{"compound": "cubic GdB12 (gadolinium dodecaboride)", "space_group": "Fm-3m", "method": "r2SCAN", "C_abs/V of a small sphere in water (400–700 nm) [μm²/μm³]": 11, "C_abs/V of a small sphere in water (700–1350 nm) [μm²/μm³]": 15}
{"compound": "rhombohedral Mg2Ir3Ge2", "space_group": "R-3m", "method": "r2SCAN", "C_abs/V of a small sphere in water (400–700 nm) [μm²/μm³]": 17, "C_abs/V of a small sphere in water (700–1350 nm) [μm²/μm³]": 6.0}
{"compound": "orthorhombic ordered YbGe0.75Si0.25", "space_group": "Pmm2", "method": "r2SCAN", "C_abs/V of a small sphere in water (400–700 nm) [μm²/μm³]": 13, "C_abs/V of a small sphere in water (700–1350 nm) [μm²/μm³]": 9.3}
{"compound": "tetragonal Y2Ni4GeP3", "space_group": "P-4m2", "method": "r2SCAN", "C_abs/V of a small sphere in water (400–700 nm) [μm²/μm³]": 16, "C_abs/V of a small sphere in water (700–1350 nm) [μm²/μm³]": 7.7}
{"compound": "trigonal Zr2Ni6Zn", "space_group": "P-3m1", "method": "r2SCAN", "C_abs/V of a small sphere in water (400–700 nm) [μm²/μm³]": 14, "C_abs/V of a small sphere in water (700–1350 nm) [μm²/μm³]": 3.9}
{"compound": "monoclinic SrIn2Sn", "space_group": "P2_1/m", "method": "r2SCAN", "C_abs/V of a small sphere in water (400–700 nm) [μm²/μm³]": 13, "C_abs/V of a small sphere in water (700–1350 nm) [μm²/μm³]": 4.6}
{"compound": "orthorhombic NiZrSnSe3", "space_group": "Cmcm", "method": "r²SCAN+rVV10", "C_abs/V of a small sphere in water (400–700 nm) [μm²/μm³]": 13, "C_abs/V of a small sphere in water (700–1350 nm) [μm²/μm³]": 2.0}
{"compound": "tetragonal FeNi3", "space_group": "P4/mmm", "method": "r2SCAN", "C_abs/V of a small sphere in water (400–700 nm) [μm²/μm³]": 13, "C_abs/V of a small sphere in water (700–1350 nm) [μm²/μm³]": 4.1}